Calculated properties

Q: What does r2SCAN meta-GGA give for rhombohedral ZnPd8La3 (space group R3m)?
A: The conventional cell volume (hexagonal axes) is 697.0 Å³ and the number of formula units Z is 3.

Task: estimate the r2SCAN meta-GGA result for LiY2AuO2Te2 (space group P-4m2).
Answer: volume of the unit cell 158.5 Å³ and number of atoms in the cell 8

Q: What does r2SCAN+rVV10 give for tetragonal ZnLa2Sb4 (space group P-4m2)?
A: The cell volume (Z = 1) is 199.0 Å³.

Task: estimate the r2SCAN+rVV10 result for monoclinic phosphorus trioxide (space group P2_1/m).
Answer: unit cell volume (Z = 2) 296.4 Å³